Computed values

* InAuS [Cmme]: PET-MAD-S 1.6 (machine-learned potential) conventional cell volume (12 atoms) 344.7 Å³, volume per atom 28.72 Å³
* Th2CO2 [P-3m1]: DFT (r2SCAN) conventional cell volume (Z = 1) 83.45 Å³
* CaRu2SiGe [I4mm]: SevenNet-l3i5 (machine-learned potential) unit cell volume 178.6 Å³, number of atoms in the cell 10, volume per atom 17.86 Å³
* TiMoAl2 [Amm2]: DFT (PBEsol) cell volume V 366.3 Å³, number of atoms in the cell 24
* Li2ZnTi3O8 [P213]: PET-MAD-S 1.6 (machine-learned potential) conventional cell volume (Z = 4) 580.1 Å³
* Ni2Pd8Al [C2/m]: DFT (r2SCAN) unit cell volume 311.5 Å³, number of atoms in the cell 22
* hexagonal close-packed Pb: PET-OMat-S (machine-learned potential) conventional cell volume (2 atoms) 64.88 Å³, volume per atom 32.44 Å³
* Co3BeSi4 [C2/m]: DFT (PBEsol) unit cell volume (Z = 4) 369.9 Å³, volume per atom 11.56 Å³